F-43m AlP(100) on Fm-3m MgS(100) / r2SCAN+rVV10 with HSE06 band edges / valence band discontinuity ΔEv (positive if higher in AlP): 1.22 eV / conduction band discontinuity ΔEc (positive if higher in AlP): -0.348 eV